Simulation summary

GGA-PBEsol gives GaAl₄PAs₄ [Cm] a calculated largest energy gap near the Fermi level of 1.333 eV and a calculated electronic gap between occupied and empty levels of 1.333 eV.
DD-PBE0+SOC gives S substituting for O (site 1 of 2) in ZnTa2O6 [P42/mnm] (8.33% S) a calculated largest energy gap near the Fermi level of 3.856 eV and a calculated electronic gap between occupied and empty levels of 3.856 eV. Measurements on undoped ZnTa2O6 (Pbcn) find a band gap of 4.36 eV.
DD-PBE0 predicts that Zn2SnSe4 [I-42m] has a calculated largest energy gap near the Fermi level of 2.032 eV and a calculated electronic gap between occupied and empty levels of 2.032 eV.
DFT-LDA gives sulfur-site chlorine (site 2 of 2) in selenium monosulfide (SeS) [P2₁2₁2₁] (sublattice concentration 1/16) a calculated largest energy gap near the Fermi level of 0.355 eV and a calculated electronic gap between occupied and empty levels of 0.355 eV.